[r2SCAN with HSE06 band edges] tetragonal Mo3 O12 Y2 (P-421m), N replacing O (N_O), Wyck. 4e, frac. coords 0.37 0.87 0.69, defect's lowest-energy growth limit: energy of defect formation with the Fermi level at the gap centre = 3.41 eV
[HSE] cubic Nb1 S4 Tl3 (I-43m): high-frequency dielectric constant = 6.50, index of refraction (n) = 2.55, birefringence = 0.000, optical reflectivity at photon energies below E_g = 0.191, electronic polarizability = 34.4 Å³ per formula unit